First-principles data

We ran r²SCAN on Mg2Ge3O8 [C2/m] (at 600 K) and found that its cutoff frequency for 50% of the phonon heat transport is 80 1/cm and its cutoff frequency for 90% of the phonon heat transport is 226 1/cm.

We ran r2SCAN+U on Bi₃CoO₇ [#40] (at 600 K) and found that its cutoff frequency for 50% of the phonon heat transport is 43 1/cm and its cutoff frequency for 90% of the phonon heat transport is 209 1/cm.